DFT results

Crystal; Space group; Method; Magnetic moment per atom [Bohr magnetons per atom]
CrSbS₃; Pnma; DFT-PBE; 0.00